I4/mmm WSi2(001) on I41md NbAs(001) by r2SCAN+rVV10 -> minimum interfacial distance 2.39 angstrom
GdMg11FeSi11O36 in P1 by r2SCAN -> compression modulus 212 GPa
Sr2Pd4ZnSi3 in P-4m2, No. 115 by SevenNet-0 (machine-learned potential) -> compression modulus 93 GPa
P63/mmc Ti2AlC(0001) on P42/nmc Zn3P2(101) by r2SCAN+rVV10 with HSE06 band edges (remark: this method failed a lab check: a barrier's change between two metals on one substrate) -> n-SBH 0.51 eV, p-SBH 0.66 eV